Calculated properties

1. Ga3Al2B3P8 [P222, No. 16], Si atom occupying a Ga lattice site (Si_Ga) (site 2 of 2), 1 in 6: r2SCAN+D3(BJ) (remark: doubtful: it includes the strain energy of another functional's geometry) energy of substitution 1.22 eV
2. LuFe4B [P6/mmm, No. 191], P atom occupying a B lattice site (P_B), 1 in 6: PET-OMat-S (machine-learned potential) energy of substitution -0.64 eV
3. Pb4SnSSe4 [R3m, No. 160], As atom occupying a S lattice site (As_S), 1 in 4: DFT (r2SCAN) (remark: doubtful) energy of substitution 1.35 eV
4. Sc6PTe3Se2 [C2/m, No. 12], Mo atom occupying a Sc lattice site (Mo_Sc) (site 2 of 2), 1 in 18: MS-PBEl (remark: doubtful: it includes the strain energy of another functional's geometry) energy of substitution 3.56 eV
5. Sc8SnSb5 [I-4, No. 82], Pb atom occupying a Sb lattice site (Pb_Sb) (site 1 of 2), 1 in 10: DFT (PBEsol) energy of substitution 1.09 eV
6. Heusler MnCo2Ge, Pd atom occupying a Ge lattice site (Pd_Ge), 1 in 8: DFT (r2SCAN) (remark: doubtful: it includes the strain energy of another functional's geometry) energy of substitution 2.27 eV
7. Ca2ZrPbO6 [R3, No. 146], Se atom occupying an O lattice site (Se_O) (site 1 of 2), 1 in 24: DFT (r2SCAN) energy of substitution 4.53 eV
8. Ag6Zn6Sn [C2/m], Cu substituting for Ag (site 3 of 3), 1 in 12: hybrid DFT (HSE06) energy of substitution 0.18 eV